DFT results

Q: What does r2SCAN+rVV10 give for tantalum triselenide (space group #59)?
A: The states at the Fermi level is 0.37 per eV per atom.

Task: estimate the DFT (LDA) result for Ca₂MgAu₂ (space group #71).
Answer: calculated band gap 0.00 eV

Q: What does DFT (r2SCAN) give for Fe₁₅Co (space group #221)?
A: The mean phonon frequency (Fe) is 220 cm-1 and the mean phonon frequency (Co) is 223 cm-1.

Q: What does HSE06 + SOC give for holes in HgZnS2 (space group P-4m2)?
A: The Seebeck coefficient at 900 K (doping 1e+18 per cm³) is 690 μV/K, the Seebeck coefficient at 900 K (doping 1e+19 per cm³) is 492 μV/K, the Seebeck coefficient at 900 K (doping 1e+20 per cm³) is 300 μV/K and the Seebeck coefficient at 900 K (doping 1e+21 per cm³) is 142 μV/K.

Task: estimate the DFT (r2SCAN) result for Ag6InGa (space group R-3).
Answer: permittivity at 633 nm (ε1) -19 and permittivity at 633 nm (ε2) 14

Task: estimate the hybrid DFT (HSE06) result for KNpO₂(NO₃)₃ (space group #15).
Answer: calculated least direct gap 3.61 eV

Q: What does DFT (r2SCAN) give for ZrAuGa (space group P-6m2)?
A: The calculated band gap with spin-orbit coupling is 0.00 eV.

Task: estimate the HSE06 + SOC result for electron transport in HfGe₂O₆ (space group #15).
Answer: Seebeck coefficient at 900 K (doping 1e+18 per cm³) -565 μV/K, Seebeck coefficient at 900 K (doping 1e+19 per cm³) -368 μV/K, Seebeck coefficient at 900 K (doping 1e+20 per cm³) -184 μV/K and Seebeck coefficient at 900 K (doping 1e+21 per cm³) -63 μV/K

Task: estimate the r2SCAN+rVV10 result for Rb₂NaGaI₄ (space group #10).
Answer: mean Bader basin volume (Rb) 30.0 Å³, mean Bader basin volume (Na) 10.8 Å³, mean Bader basin volume (Ga) 25.8 Å³ and mean Bader basin volume (I) 57.3 Å³

Task: estimate the r2SCAN+rVV10 result for BaAu₆Bi₂ (space group #71).
Answer: colour CIELAB (L*) 81, colour CIELAB (a*) 0.00, colour CIELAB (b*) 1 and colour CIELAB (C*) 1

Q: What does DFT (r2SCAN) give for Zn₂GeAs₃(001) (space group #9) (top layer a half layer of As, then Zn₂Ge)?
A: The work function is 4.71 eV.

Q: What does r2SCAN+rVV10 give for Ag₂AuTaTe₄(100) (space group #111)?
A: The surface ionization energy is 4.30 eV.

Q: What does DFT (r2SCAN) give for Sc6BiP4 (space group Cmcm)?
A: The interband ε2 (3 eV) is 12 and the interband ε2 (5 eV) is 8.9.

Task: estimate the r2SCAN+rVV10 result for a monoclinic boron carbide (010)/orthorhombic thorium disulfide (100) stack.
Answer: work of separation 1.86 J/m², shortest distance across 1.87 Å and interface dipole -0.85 eV

Q: What does r2SCAN+D4 give for TaSi2P4 (space group P-3m1)?
A: The net magnetic moment is 0.00 μB/atom.

Task: estimate the PBEsol+D3(BJ) result for Cs₂SbOF₅(100) (space group #107) (12.6 Å slab).
Answer: surface electron affinity 2.44 eV

Task: estimate the hybrid DFT (HSE06) result for NaAuC₂ (space group #123).
Answer: lattice constant a 3.794 Å, lattice constant c 5.209 Å, density 5.404 g/cm³, mean distance to the nearest neighbour 1.802 Å, shortest distance from Au to its first shell of neighbours 1.987 Å and longest distance from Au to its first shell of neighbours 1.987 Å

Task: estimate the DFT (r2SCAN) result for La4PdAl12 (space group Im-3m).
Answer: states at the Fermi level per eV per atom of its element (La 5d) 0.34, states at the Fermi level per eV per atom of its element (La 4f) 0.070, states at the Fermi level per eV per atom of its element (Pd 4d) 0.068 and states at the Fermi level per eV per atom of its element (Al 3p) 0.15

Task: estimate the DFT (r2SCAN) result for Ba₂SrPt₇B₂ (space group #166).
Answer: formation energy -0.82 eV/atom

Q: What does r2SCAN + SOC give for Ni₂CoGa (space group #139)?
A: The orbital moments (spins along c, Co) is 0.080 μB, the orbital moments (spins along a, Ni) is 0.013 μB and the orbital moments (spins along a, Co) is 0.079 μB.

Task: estimate the r2SCAN + SOC result for hole-type charge carriers in palladinite (palladium monoxide) (remark: The undoped crystal's own electrons and holes change the coefficient by 10 μV/K or more up to 10²¹ per cm³ at 300 K, up to 10²¹ at 600 K and up to 10²¹ at 900 K, and the second set's often at heavier doping and lower temperature too. Those values hang on the overlap, and on giving electrons and holes the same relaxation time. r2SCAN can close a real gap).
Answer: Seebeck coefficient at 900 K (doping 1e+18 per cm³) 26 μV/K, Seebeck coefficient at 900 K (doping 1e+19 per cm³) 27 μV/K, Seebeck coefficient at 900 K (doping 1e+20 per cm³) 30 μV/K and Seebeck coefficient at 900 K (doping 1e+21 per cm³) 58 μV/K

Task: estimate the r2SCAN+rVV10 result for Cs₄CdSb₂Cl₁₂ (space group #166).
Answer: vibrational free energy (50 K) 19 meV/atom, vibrational free energy (100 K) 10 meV/atom, vibrational free energy (200 K) -21 meV/atom, vibrational free energy (298 K) -64 meV/atom, vibrational free energy (600 K) -239 meV/atom and vibrational free energy (1000 K) -531 meV/atom

Task: estimate the DFT (r2SCAN) result for sodium yttrium double sulfate (space group #11).
Answer: mean phonon frequency (Na) 163 cm-1, mean phonon frequency (Y) 183 cm-1, mean phonon frequency (S) 693 cm-1 and mean phonon frequency (O) 511 cm-1

Q: What does r2SCAN with HSE06 band edges give for a VCoSi contact to 4H-SiC(0001̄) (remark: this method failed its lab check)?
A: The electron barrier is 1.54 eV and the hole barrier is 1.59 eV.